Q: What does DFT-r2SCAN give for KYW2O8 (space group C2/c)?
A: The K/μ is 2.28, the speed of sound (longitudinal) is 4.98 km s⁻¹, the transverse speed of sound is 2.62 km s⁻¹, the average sound speed v_avg is 2.93 km s⁻¹, the characteristic Debye temperature Θ is 370 K and the minimal lattice thermal conductivity (k_min) is 1.0 W/mK.

Q: What does DFT-r2SCAN give for monoclinic La8Co4In (space group C2/m) (remark: metallic, and in good metals electrons carry most of the heat)?
A: The K/μ is 2.79, the speed of sound (longitudinal) is 2.93 km s⁻¹, the transverse speed of sound is 1.44 km s⁻¹, the average sound speed v_avg is 1.62 km s⁻¹, the characteristic Debye temperature Θ is 159 K and the minimal lattice thermal conductivity (k_min) is 0.35 W/mK.